DFT results

| compound | symmetry | functional | electronic density of states at the Fermi level N(EF) [per eV per atom] |
|---|---|---|---|
| AuGa2Te4 | #111 | r2SCAN+rVV10 | 0.45 |